DFT results

rhombohedral ZrAg (space group R-3m, rhombohedral)
functional: DFT-r2SCAN
volume of the unit cell (hexagonal axes): 120.0 Å³
number of atoms in the cell: 6

Ag3OsO6 (space group R-3)
functional: DFT-r2SCAN
volume of the unit cell (hexagonal axes, Z = 6): 783.0 Å³
volume per atom: 13.05 Å³

orthorhombic Co4HfZrGe4 (space group Cmmm, orthorhombic)
functional: DFT-HSE06
volume of the unit cell (20 atoms): 282.9 Å³

Ti2SiGeO8 (space group Immm)
functional: DFT-PBEsol
volume of the unit cell (24 atoms): 228.3 Å³

monoclinic Sc2Fe17C2 (space group C2/m, monoclinic)
functional: DFT-r2SCAN
volume of the unit cell: 521.6 Å³
number of atoms in the cell: 42
volume per atom: 12.42 Å³

monoclinic Ta3N (space group C2/c, monoclinic)
functional: DFT-r2SCAN
volume of the unit cell: 236.2 Å³
number of formula units Z: 4
volume per atom: 14.76 Å³

tetragonal HfAg (space group P4/nmm, tetragonal)
functional: revPBE
volume of the unit cell (4 atoms): 80.60 Å³
volume per atom: 20.15 Å³

tetragonal Y2BiO2 (space group I4/mmm, tetragonal)
functional: DFT-PBE
volume of the unit cell: 205.2 Å³
number of atoms in the cell: 10
volume per atom: 20.52 Å³

monoclinic MgZn3Se2TeS (space group Cm, monoclinic)
functional: PBEsol+D3
volume of the unit cell (16 atoms): 379.5 Å³

cubic TiSiO4 (space group F-43m, cubic)
functional: DFT-PBE
volume of the unit cell (24 atoms): 506.8 Å³
volume per atom: 21.11 Å³

tetragonal GdNbO4 (space group I41/amd, tetragonal)
functional: MACE-MPA-0 (machine-learned potential)
volume of the unit cell: 373.3 Å³
number of formula units Z: 4

tetragonal MgGa2SiO6 (space group I4/m, tetragonal)
functional: SevenNet-0 (machine-learned potential)
volume of the unit cell (20 atoms): 199.8 Å³
volume per atom: 9.989 Å³

orthorhombic GaRhSe3 (space group Pnma, orthorhombic)
functional: r2SCAN+rVV10
volume of the unit cell: 470.2 Å³
number of atoms in the cell: 20

hexagonal InHF2 (space group P63/mmc, hexagonal)
functional: Hartree-Fock
volume of the unit cell: 178.5 Å³
number of atoms in the cell: 8

Co3O4 (space group Fd-3m)
functional: BLYP
volume of the unit cell: 552.2 Å³
number of atoms in the cell: 56

SnSiO4 (space group Fmmm)
functional: DFT-r2SCAN
volume of the unit cell: 1095 Å³
number of formula units Z: 8
volume per atom: 22.81 Å³

orthorhombic Mg2TaN3 (space group Cmc21, orthorhombic)
functional: DFT-HSE06
volume of the unit cell (24 atoms): 315.8 Å³
volume per atom: 13.16 Å³

tetragonal GaSb (space group I-4m2, tetragonal)
functional: PET-MAD-S 1.6 (machine-learned potential)
volume of the unit cell (4 atoms): 93.75 Å³

Nb4N5 (space group I4/m)
functional: DFT-PBE
volume of the unit cell (Z = 2): 206.1 Å³

Pd4FePt3 (space group I4/mmm)
functional: PET-OMat-S (machine-learned potential)
volume of the unit cell: 241.5 Å³
number of formula units Z: 2

monoclinic Na2YSbTe4 (space group P2/m, monoclinic)
functional: MS-B86bl
volume of the unit cell (8 atoms): 260.3 Å³
volume per atom: 32.53 Å³

cubic Ag3SbO3 (space group I-43m, cubic)
functional: SevenNet-l3i5 (machine-learned potential)
volume of the unit cell: 912.4 Å³
number of atoms in the cell: 56

orthorhombic RbDyCdSe3 (space group Cmcm, orthorhombic)
functional: r2SCAN+rVV10
volume of the unit cell: 703.0 Å³
number of atoms in the cell: 24

hexagonal CaHg3 (space group P63/mmc, hexagonal)
functional: DFT-r2SCAN
volume of the unit cell (Z = 2): 196.4 Å³